crystal; space group; method; remark; result
tetragonal CaFeRuGe2; I-4m2, no. 119; optB86b-vdW; -; "unit cell volume (10 atoms) 173.8 Å³; volume per atom 17.38 Å³"
rhombohedral Cd2BiSbO6; R3, no. 146; DFT (r2SCAN); -; "unit cell volume (hexagonal axes) 409.9 Å³; number of atoms in the cell 30"
monoclinic SnSe2O6; P2_1/c, no. 14; DFT (PBE); -; "unit cell volume 316.4 Å³; number of atoms in the cell 18"
orthorhombic In5P4Sb; Imm2, no. 44; GFN1-xTB (tight binding); -; "unit-cell volume 556.4 Å³; number of formula units Z 2"
NaLaTi2O6; Pmc21; DFT (r2SCAN); -; "unit cell volume 232.2 Å³; number of atoms in the cell 20; volume per atom 11.61 Å³"
zinc-blende mercuric telluride; -; DFT (PBE); -; unit cell volume (8 atoms) 295.4 Å³
SrCdO2; R-3m; SevenNet-l3i5 (machine-learned potential); -; unit cell volume (hexagonal axes, 12 atoms) 186.0 Å³
trigonal CaAl2Si2; P-3m1, no. 164; DFT (r2SCAN); -; unit-cell volume (Z = 1) 105.3 Å³
tetragonal ScMn2Si2; I4/mmm, no. 139; MACE-MPA-0 (machine-learned potential); -; unit cell volume (10 atoms) 145.9 Å³
hexagonal LaNb3O6; P6_322, no. 182; r2SCANh; -; unit-cell volume (Z = 2) 271.0 Å³
hexagonal RbScS2; P6_3/mmc, no. 194; SevenNet-l3i5 (machine-learned potential); -; "volume of the unit cell 195.7 Å³; number of formula units Z 2"
hexagonal W5VN6; P-6m2, no. 187; hybrid DFT (HSE06); -; "unit cell volume 117.2 Å³; number of atoms in the cell 12"
rhombohedral cadmium hafnate; R3c, no. 161; DFT (PBEsol); doubtful; volume of the conventional unit cell (hexagonal axes, 30 atoms) 378.3 Å³
orthorhombic Co7FeNi8; Fmmm, no. 69; MACE-MPA-0 (machine-learned potential); -; "unit cell volume 705.4 Å³; number of atoms in the cell 64"
cubic perovskite TlCaF3; -; DFT (r2SCAN); -; conventional cell volume (5 atoms) 88.22 Å³
tetragonal CZGS; P-42c, no. 112; DFT (r2SCAN); -; "volume of the unit cell 296.2 Å³; number of atoms in the cell 16"
cubic SrCaPtZn; F-43m, no. 216; LAK; -; unit cell volume (Z = 4) 408.3 Å³
B6NP5; Pmm2; GFN1-xTB (tight binding); -; "cell volume 130.5 Å³; number of formula units Z 1; volume per atom 10.88 Å³"
monoclinic Au2Ni2In2BiSb; Pm, no. 6; PET-OMat-S (machine-learned potential); -; "cell volume V 169.3 Å³; number of atoms in the cell 8"
monoclinic Cs4Si2AsP3; Cm, no. 8; DFT (PBEsol); -; "cell volume V 655.9 Å³; number of formula units Z 2"
rhombohedral NaFeBi2O6; R3, no. 146; DFT (r2SCAN); -; "conventional cell volume (hexagonal axes) 403.8 Å³; number of atoms in the cell 30; volume per atom 13.46 Å³"
Ta5W11; Pm; DFT (r2SCAN); -; "unit cell volume (Z = 1) 262.7 Å³; volume per atom 16.42 Å³"
rhombohedral Dy2Fe12Al5; R3m, no. 160; DFT (r2SCAN); -; "cell volume (hexagonal axes, Z = 3) 820.8 Å³; volume per atom 14.40 Å³"
cubic cobalt triantimonide; Im-3, no. 204; PBE+D3; -; unit cell volume (Z = 8) 729.6 Å³